Computed values

With DFT (r2SCAN), we obtain for ordered YPt2Ga1.5Al0.5 (space group P-4m2) an average volume per atom of 18 A^3/atom.
Calculations on YTlPbI6 (space group P312) with DFT (r2SCAN) yield an average volume per atom of 47 A^3/atom.
With DFT (LDA), we obtain for Ba2SrNSb (space group P4/mmm) an average volume per atom of 30 A^3/atom.
With LDA+U, we obtain for double perovskite Ba2ErTaO6 an average volume per atom of 14 A^3/atom.